CsFeF4 (P4/mbm)
functional: r2SCAN+rVV10
unit cell volume (12 atoms): 193.3 Å³

Cs2TlInBr4 (P2/m)
functional: DFT-r2SCAN
unit cell volume (Z = 1): 340.4 Å³

InAs
functional: DFT-r2SCAN
unit-cell volume: 228.1 Å³
number of formula units Z: 4

CsY2AuO4 (P-3m1)
functional: DFT-r2SCAN
unit-cell volume: 140.2 Å³
number of atoms in the cell: 8
volume per atom: 17.52 Å³

Hf3Ge2SiO12 (C2/c)
functional: DFT-r2SCAN
unit cell volume (72 atoms): 729.4 Å³

ZrSeTe (P3m1)
functional: vdW-DF-C09
cell volume: 81.26 Å³
number of atoms in the cell: 3

HfTiN2Cl2 (Pmm2)
functional: SevenNet-0+D3(BJ) (machine-learned potential)
cell volume: 107.0 Å³
number of formula units Z: 1

TaF (P-1)
functional: DFT-r2SCAN
volume of the conventional unit cell (Z = 24): 737.3 Å³

ZnS2C2O6F6 (R-3)
functional: rVV10
volume of the conventional unit cell (hexagonal axes): 657.0 Å³
number of atoms in the cell: 51

Ge7S3Se4 (R3m)
functional: DFT-r2SCAN
remark: doubtful: it relaxed to a cell whose proportions differ from the given one's by over 8%
conventional cell volume (hexagonal axes): 956.9 Å³
number of atoms in the cell: 42

CaMgRh2Ge2 (P-3m1)
functional: DFT-r2SCAN
cell volume: 109.3 Å³
number of formula units Z: 1
volume per atom: 18.22 Å³

CuAgIn4 (P4/mmm)
functional: SevenNet-l3i5 (machine-learned potential)
volume of the conventional unit cell: 142.6 Å³
number of formula units Z: 1

YNiSn (Pnma)
functional: DFT-r2SCAN
cell volume: 243.0 Å³
number of atoms in the cell: 12

Mg2Zn2S3Se (P3m1)
functional: DFT (LDA)
unit-cell volume: 168.7 Å³
number of atoms in the cell: 8
volume per atom: 21.09 Å³

Sr2CaCu2O4Cl2 (I4/mmm)
functional: r2SCAN+U
volume of the unit cell (22 atoms): 339.9 Å³
volume per atom: 15.45 Å³

Ga5Ge (Cmmm)
functional: DFT-r2SCAN
unit-cell volume: 217.8 Å³
number of formula units Z: 2

Cs2GeTe3 (C2/m)
functional: r2SCAN+rVV10
volume of the unit cell (Z = 4): 1061 Å³
volume per atom: 44.22 Å³

CdZnF4 (I4_1/amd)
functional: DFT-PBE
unit cell volume: 296.7 Å³
number of formula units Z: 4

BaPbZr2O6 (I-42m)
functional: MACE-MPA-0 (machine-learned potential)
conventional cell volume: 300.1 Å³
number of atoms in the cell: 20

Cs3SbS4 (Pnma)
functional: r2SCAN+rVV10
unit-cell volume (Z = 4): 1144 Å³
volume per atom: 35.74 Å³

KCaBr2I (Pmma)
functional: DFT-PBE
unit cell volume (Z = 2): 406.6 Å³

MgSc4Ag5 (P4/mmm)
functional: DFT-r2SCAN
cell volume (Z = 1): 196.0 Å³

K3VO4 (Imm2)
functional: SG4
cell volume V (Z = 2): 317.8 Å³

Ta3Ag (Cmmm)
functional: DFT-r2SCAN
conventional cell volume (8 atoms): 142.0 Å³
volume per atom: 17.75 Å³